Computed values

With MACE-MPA-0 (machine-learned potential), we obtain for kappa-Co3AlC (space group Pm-3m) an average volume per atom of 10.3 Å^3/atom.

With PET-OMat-S (machine-learned potential), we obtain for the Zr-Mo-Ag compound Zr6MoAg (space group C2/m) an average volume per atom of 21.3 Å^3/atom.

Calculations on ScIrPtSn (space group I-4m2) with OFR2 yield an average volume per atom of 16.7 Å^3/atom.

With DFT-r2SCAN, we obtain for RhPt6Zn (space group P4/mmm) an average volume per atom of 14.9 Å^3/atom.